DFT results

Q: What does GGA-PBE give for Cs2SiTe3 in No. 12?
A: The unit cell volume (24 atoms) is 1329 Å³ and the volume per atom is 55.38 Å³.

Task: estimate the GGA-PBEsol result for MgNdPtGe2 in No. 119.
Answer: unit cell volume (Z = 2) 190.0 Å³

Task: estimate the r²SCAN result for CsIF2 in No. 194.
Answer: unit cell volume 263.7 Å³ and number of formula units Z 2

Task: estimate the r2SCAN+rVV10 result for Tl2O3 in Ia-3.
Answer: unit cell volume (Z = 16) 1179 Å³ and volume per atom 14.74 Å³

Task: estimate the PET-OMAD-S (machine-learned potential) result for KPt2Se3 in No. 166.
Answer: unit cell volume (hexagonal axes) 913.2 Å³, number of atoms in the cell 36 and volume per atom 25.37 Å³

Task: estimate the r²SCAN result for In2Ge in No. 225.
Answer: unit cell volume (Z = 4) 318.4 Å³

Task: estimate the PET-OMat-S (machine-learned potential) result for Co6BSn2 in P-62m.
Answer: unit cell volume 113.1 Å³ and number of atoms in the cell 9

Task: estimate the GGA-PBEsol result for Zr3ScRu4 in No. 229.
Answer: unit cell volume 266.0 Å³, number of formula units Z 2 and volume per atom 16.62 Å³

Q: What does r²SCAN give for SrHgS2 in No. 166?
A: The unit cell volume (hexagonal axes) is 406.8 Å³, the number of atoms in the cell is 12 and the volume per atom is 33.90 Å³.

Q: What does rev-vdW-DF2 give for InSbSeTe2 in No. 160?
A: The unit cell volume (hexagonal axes) is 452.1 Å³ and the number of atoms in the cell is 15.

Task: estimate the GGA-PBEsol result for wolframite-type nickel(II) molybdate in No. 13 (remark: not the ground state).
Answer: unit cell volume 122.7 Å³ and number of formula units Z 2

Task: estimate the GGA-PBE result for Gd2MgAu3 in No. 164.
Answer: unit cell volume (6 atoms) 135.4 Å³ and volume per atom 22.56 Å³

Q: What does GGA-PBEsol give for ordered LiBr0.5I0.5 in No. 123?
A: The unit cell volume (4 atoms) is 92.64 Å³.

Task: estimate the HSE result for La2WO6 in No. 121.
Answer: unit cell volume 298.4 Å³ and number of atoms in the cell 18

Q: What does SevenNet-0 (machine-learned potential) give for LuWF6 in No. 225?
A: The unit cell volume (32 atoms) is 610.4 Å³.

Q: What does GGA-PBEsol give for Ta4WN5 in P-6m2?
A: The unit cell volume (10 atoms) is 105.4 Å³.